DFT results

Mo1 O5 S1 in P4/n, no. 85, (001) face / r2SCAN / surface energy σ: 0.70 J/m²
In1 Lu3 S6 in Cmc21, no. 36, (221) face / r²SCAN+rVV10 / surface energy σ: 0.73 J/m²
Mo3 Re2 W3 Zr4 in P-6m2, no. 187, (21-30) face / r2SCAN / surface energy σ: 2.98 J/m²
Cd1 Hg1 S2 in R-3m, no. 166, (10-10) face, 7.1 Å slab / PBEsol / surface energy σ: 0.21 J/m²